| crystal | symmetry | case | theory | remark | result | observed |
|---|---|---|---|---|---|---|
| CrSCl | Pmmn | - | r²SCAN+rVV10 shifted to the HSE06 gap | - | theoretical onset–gap separation (E_onset − E_gap) 0.00 eV; direct-transition absorption onset at α = 10 × 10⁴ cm⁻¹ 2.12 eV; ideal solar cell efficiency η (thickness L = 0.5 μm, direct absorption) 25.1 % | - |
| Ba2AgSe3 | #63 | - | r²SCAN+rVV10 | - | unscreened Drude plasma frequency ħω_p 1.49 eV; smallest principal value of unscreened ħω_p 1.01 eV; lowest-energy plasmon 11.44 eV; solar absorptance αs (opaque) 74 %; daylight transmittance of a 10 nm film 94 %; width of the photon-energy range with hyperbolic dispersion 0.00 eV | - |
| C5FeO5 | #15 | pressurized to 3 GPa | r²SCAN+D3(BJ) | doubtful | CBM effective mass 3.47 m_e | - |
| ZrSnS3 | #62 | N on the S site, Wyckoff site 4c, atomic coordinates 0.01, 0.25, 0.89 | hybrid DFT (HSE06) | - | (0/−) acceptor level above the valence band 0.02 eV; (0/−) acceptor level below the conduction band 1.51 eV | - |
| Ag6SeS2 | C2/m | - | r²SCAN + spin-orbit coupling | - | spin-splitting energy ΔE (VB) 0.00 meV; α (VB spin splitting) 0.00 eV Å; conduction-band spin splitting Δc 0.00 meV; conduction-band spin-splitting coefficient α 0.00 eV Å | - |
| ordered Zr0.2Ti0.8Ru | #123 | - | DFT (r2SCAN) | - | lightness (L*) 81; CIELAB a* 1; yellowness (b*) -3; CIE 1976 a,b chroma 3 | - |
| HfTi2Nb4Mo | #160 | - | Eliashberg theory (on r²SCAN's linear response, with PBEsol's spin-orbit correction) | - | superconducting coherence length in the clean limit 8 nm; λ⟨ω²⟩ (r2SCAN, with any SOC correction) 362 meV²; logarithmic average phonon frequency ω_log in r2SCAN, including any spin-orbit correction 13.6 meV | - |
| EuF2 | Fm-3m | - | HSEsol | - | C33 128 GPa; C44 32.4 GPa; C66 32.4 GPa | C44 = 31.7 GPa (fluorite, single crystal, 77 K, ultrasonic) |
| AgCrTiS4 | #10 | - | OFR2 | - | highest spin magnetic moment among all atomic sites 2.825 μB | - |
| SiGe9 | I-4m2 | - | DFT-PBEsol | - | lowest zone-center optical phonon frequency (negative if imaginary) 61.26 cm⁻¹ | - |
| Sr3Ir2Zn3 | #63 | - | DFT (r2SCAN) | - | 5d orbital population per Ir atom (occupied states) 8.8; band center ε_5d − EF of occupied Ir states -1.98 eV; 3d orbital population per Zn atom (occupied states) 10; band center ε_3d − EF of occupied Zn states -7.19 eV | - |
| Ti4Ru3Cu3 | #11 | - | DFT (r2SCAN) | - | calculated density 8.29 g/cm^3; formation energy with respect to competing phases 23 meV per atom; atomisation energy per atom 5.45 eV per atom; density of states at the Fermi level 0.40 per eV per atom | - |
| Pb2GeSiO8 | #12 | - | DFT (r2SCAN) | - | calculated density 7.992 g/cm^3; average nearest-neighbor distance 1.872 Å; lattice parameter a 9.282 Å; lattice parameter b 6.153 Å; lattice parameter c 4.681 Å; interaxial angle β in the conventional cell 91.28 degrees | - |
| Ca2CuAlO5 | #46 | - | DFT (r2SCAN) | - | B/G 2.03; speed of longitudinal sound waves 7.67 km s⁻¹; shear wave velocity 4.18 km s⁻¹; average acoustic velocity 4.66 km s⁻¹; Debye temperature 613 K; minimum lattice thermal conductivity κ_min 1.7 W m⁻¹ K⁻¹ | - |
| C22H13BrO3 | P-1 | - | hybrid DFT (HSE06) | - | theoretical Eg^dir 2.46 eV; theoretical Eg (with SOC) 2.45 eV | - |
| Be2Mg3Se2Te3 | #160 | - | r²SCAN+rVV10 | - | theoretical band gap Eg 1.90 eV | - |
| Nb2RhCo | #123 | neutral Nb monovacancy, supercell size: 32 atoms | hybrid DFT (HSE06) | - | electronic density of states near the Fermi level (within about 0.4 eV) 0.666 states/eV per atom | - |
| Al2Ga2S5Se | C2 | - | hybrid DFT (HSE06) | - | formation energy from the elements -0.84 eV per atom | - |
| SrCa4Pd | #71 | - | DFT (r2SCAN) | - | mean atomic volume 38.8 Å³ per atom | - |
| TiPdAu | #65 | 1:1 superlattice | SevenNet-0 (machine-learned potential) | - | mean atomic volume 16.5 Å³ per atom | - |
| amorphous Si0.65Zr0.2Al0.15O1.925 | - | - | r²SCAN with HSE06's shift | a learned potential made the glass | theoretical Eg (Tauc) 5.686 eV; refractive index (633 nm) 1.614 | - |
| Li3AlH6 | #14 | - | DFT (r2SCAN) | - | CBM effective mass 0.55 m_e | - |
| silver (001)/Pd-terminated PdCoO2 (0001) interface | - | - | r²SCAN+rVV10 | - | reversible work per unit area to separate the interface into two free surfaces 3.17 J/m²; work of adhesion Wad (at most 2γ_metal) 2.59 J/m²; angle of contact 0 degrees; equilibrium interface separation deq 2.17 Å | - |
| Cd2OTe | Pnma | - | SOGGA | - | lowest zone-center optical phonon frequency (negative if imaginary) 18.81 cm⁻¹ | - |